* FeSi-type PdAl, (110) surface, outermost layer Pd, subsurface PdAl: r2SCAN outward displacement of the outermost Pd atoms relative to the slab centre -0.22 Å
* Ni8GeSi7 (space group P-1), (001) surface, ending in Ni4GeSi3 over Ni4Si4: r2SCAN outward displacement of the outermost Si atoms relative to the slab centre -0.13 Å, outward displacement of the outermost Ge atoms relative to the slab centre 0.17 Å
* tetragonal LaPt3Ga4 (space group P4/mmm, No. 123), (001) surface, outermost layer a half layer of La, subsurface Pt: r2SCAN outward displacement of the outermost La atoms relative to the slab centre -0.62 Å
* Y2MgHfO6 (space group P21/c), (010) surface, ending in half a plane of O over half a plane of O and YO: r2SCAN outward displacement of the outermost O atoms relative to the slab centre -0.16 Å